Calculated properties

DFT (r2SCAN) run on CsPtH2F8 (space group P-1) finished: computed band gap = 0.28 eV
r²SCAN with HSE06 band edges run on double perovskite Sr2ScSbO6 (space group P21/c), Mg_Sc finished: transition level above valence band (0/-1) = 0.89 eV, transition level below conduction band (0/-1) = 4.82 eV
DFT (r2SCAN) run on K2LiFeH6 (space group P-3m1) finished: volume = 13.1 Å³ per atom
r²SCAN+rVV10 run on Ba8Au3Zn (space group R-3m) finished: log moment slope with log volume = -2.48, hydrostatic bulk modulus = 11.2 GPa
r²SCAN+rVV10 run on SnP2O6F2 (space group P-3), temp. 300 K finished: lattice thermal conductivity = 4.7 W/(m K), isotopically pure lattice thermal conductivity = 4.8 W/(m K), lattice thermal conductivity in 100 nm grains = 3.3 W/(m K), lattice thermal diffusivity = 2.3 mm²/s, isochoric heat capacity = 2.05 MJ/(m³ K), heat capacity weighted anharmonic linewidth percent of frequency = 2.2
DFT (r2SCAN) run on Ni3ZnAl2 (space group P4/mmm) (remark: metallic, and in good metals electrons carry most of the heat) finished: electronic thermal conductivity by Wiedemann Franz at 300 K = 100 W/(m K), bulk over shear modulus = 2.62, longitudinal sound speed = 6.12 km/s, transverse sound speed = 3.08 km/s, mean sound speed = 3.45 km/s, Debye temperature = 453 K, minimum lattice thermal conductivity = 1.3 W/(m K)
MACE-MPA-0+D3(BJ) (machine-learned potential) run on BaSr2TeSeS (space group P1), 1/1 SL finished: bulk modulus = 40 GPa
r²SCAN+rVV10 run on Ba2RhCuSb2 (space group P-6m2) finished: electrons per atom (filled shells, Sb 5s) = 1.7, band centre from the Fermi level (filled shells, Sb 5s) = -9.24 eV, electrons per atom (filled shells, Sb 5p) = 4.3, band centre from the Fermi level (filled shells, Sb 5p) = -2.44 eV
hybrid DFT (HSE06) run on Ga2SiS (space group I-42d), Gd_Ga (remark: 4f levels left out) finished: transition level above valence band (+2/0) = 0.55 eV, transition level below conduction band (+2/0) = 1.57 eV, transition level above valence band (0/-1) = 2.06 eV, transition level below conduction band (0/-1) = 0.06 eV
B3LYP run on EuB6 (space group Pm-3m) finished: bulk modulus = 150 GPa [experimental value: bulk modulus = 167 GPa (single crystal, 200 K, ultrasonic)]
PBEsol+SOC run on FePd6Co (space group P4/mmm) finished: density of states within about 0.2 eV of the Fermi level = 1.315 states/eV per atom, largest spin moment on one atom = 3.193 μB, largest orbital moment on one atom, in size = 0.150 μB
DFT (r2SCAN) run on Sr3Ni2Cu2As4 (space group P-3m1) finished: mean Bader basin volume (Sr) = 18.7 Å³, mean Bader basin volume (Ni) = 15.7 Å³, mean Bader basin volume (Cu) = 17.6 Å³, mean Bader basin volume (As) = 27.0 Å³